Simulation summary

| formula | space group | theory | remark | ΔH$_{f}$ [eV per atom] |
|---|---|---|---|---|
| Ti$_{5}$SiSb$_{3}$ | P6$_{3}$/mcm | r²SCAN | - | -0.6 |
| PtNi$_{3}$O | Pm-3m | r²SCAN | - | -0.3 |
| InRhBr6 | C2 | r2SCAN+rVV10 | doubtful: it includes the strain energy of another functional's geometry | -1.0 |
| Sn$_{3}$O$_{4}$ (tritin tetroxide) | P2$_{1}$/c | r²SCAN | - | -1.6 |